DFT results

ErVO4 (I41/amd) by HSE06 => cell volume V (24 atoms) 310.6 Å³, volume per atom 12.94 Å³
tetragonal Ga2MgZr (P4/mmm) by r2SCAN => cell volume V (Z = 1) 71.28 Å³
double perovskite IrLa2O6Zn by r2SCAN => cell volume V 252.0 Å³, number of atoms in the cell 20
rhombohedral AuCl6Cu (R-3) by PBEsol => cell volume V (hexagonal axes, 24 atoms) 522.2 Å³, volume per atom 21.76 Å³
tetragonal neodymium copper oxide (I4/mmm) by r2SCAN => cell volume V 184.3 Å³, number of atoms in the cell 14
monoclinic Hf4SSe9Sn (Cm) by r2SCAN+D3(BJ) => cell volume V 755.0 Å³, number of atoms in the cell 30
SrCaSi2N2 (P21/m) by r2SCAN => cell volume V (12 atoms) 201.1 Å³
cubic Co2GaV (Fm-3m) by LDA => cell volume V (Z = 4) 179.3 Å³
bertrandite (Be4H2O9Si2) by HSEsol => cell volume V (68 atoms) 595.0 Å³
wurtzite InAs (P63mc) by PET-OMAD-S+D3(BJ) (machine-learned potential) => cell volume V (4 atoms) 109.5 Å³
monoclinic iridium triiodide (C2/m) by r2SCAN+D4 => cell volume V (16 atoms) 533.1 Å³, volume per atom 33.32 Å³
Y2BeO4 (Pnma) by r2SCAN => cell volume V (Z = 4) 355.9 Å³
orthorhombic AlPSbTl (Pmm2) by PBEsol => cell volume V (8 atoms) 224.4 Å³
Hf3S3Se2Te (P3m1) by LDA => cell volume V 203.5 Å³, number of atoms in the cell 9
cubic Al2AsP (F-43m) by r2SCAN => cell volume V (64 atoms) 1388 Å³, volume per atom 21.69 Å³
monoclinic Co3FeSb4 (C2/m) by r2SCAN => cell volume V (16 atoms) 277.6 Å³
cubic GeW3 (Pm-3n) by r2SCAN => cell volume V 122.2 Å³, number of formula units Z 2
trigonal Cd2SeTe (P3m1) by bond-order (force field) => cell volume V 122.7 Å³, number of formula units Z 1
tetragonal FeNi2Ta (P4/mmm) by LDA => cell volume V 45.93 Å³, number of formula units Z 1, volume per atom 11.48 Å³
Ta3O7F (Cmm2) by HSE06+D3 => cell volume V (Z = 2) 260.9 Å³, volume per atom 11.86 Å³
hexagonal lanthanum sesquioxide by PW91 => cell volume V 83.47 Å³, number of atoms in the cell 5
hexagonal titanium(IV) oxide (P63/mmc) by LDA => cell volume V 284.4 Å³, number of atoms in the cell 12
monoclinic Al2S3Se3Zr2 (Pm) by BEEF-vdW => cell volume V 215.3 Å³, number of formula units Z 1, volume per atom 21.53 Å³
monoclinic AlGa3O6 (Cm) by r2SCAN+D4 => cell volume V 201.6 Å³, number of formula units Z 2, volume per atom 10.08 Å³